Calculated properties

compound; symmetry; case; functional; surface energy per unit area [J m⁻²]
zirconium oxide Zr3O; #74; (110) surface; r²SCAN; 1.9